Computed values

GaBSb2 [R3m]; r²SCAN; conventional cell volume (hexagonal axes, Z = 3): 280.4 Å³
V2SnC MAX phase [P63/mmc]; r²SCAN; conventional cell volume (Z = 2): 108.2 Å³; volume per atom: 13.53 Å³
Zn$_{2}$Na$_{2}$O$_{3}$ [P4$_{3}$2$_{1}$2, #96]; r²SCAN; conventional cell volume: 354.8 Å³; number of formula units Z: 4
molybdenum diphosphide (MoP$_{2}$) [Fd$\bar{3}$m, #227]; PET-MAD-S 1.6 (machine-learned potential); conventional cell volume (Z = 8): 1122 Å³
FeOHCl [I$\bar{4}$, #82]; r²SCAN; conventional cell volume: 461.1 Å³; number of formula units Z: 8; volume per atom: 14.41 Å³
BiTa$_{3}$K$_{2}$Cs$_{2}$O$_{12}$ [Fmmm, #69]; r²SCAN; conventional cell volume: 1101 Å³; number of atoms in the cell: 80
XeF3 [P21/c]; PET-MAD-S 1.6+D3(BJ) (machine-learned potential); conventional cell volume (16 atoms): 290.2 Å³
Cd$_{3}$CaS$_{4}$ [P$\bar{4}$3m, #215]; r²SCAN+rVV10; conventional cell volume: 210.9 Å³; number of atoms in the cell: 8
Al$_{2}$CuAsTe$_{2}$ [I$\bar{4}$m2, #119]; PET-OMat-S (machine-learned potential); conventional cell volume (Z = 2): 316.9 Å³; volume per atom: 26.41 Å³
Sm2Bi2Ti3O12 [I4/mmm]; HSE; conventional cell volume: 467.4 Å³; number of atoms in the cell: 38; volume per atom: 12.30 Å³
CuMn2InTe4 [I-42m]; r²SCAN+rVV10; conventional cell volume: 483.7 Å³; number of formula units Z: 2; volume per atom: 30.23 Å³
Pt$_{9}$Fe$_{2}$Mn [P4/mmm, #123]; GGA-PBEsol (remark: not the ground state); conventional cell volume: 173.1 Å³; number of atoms in the cell: 12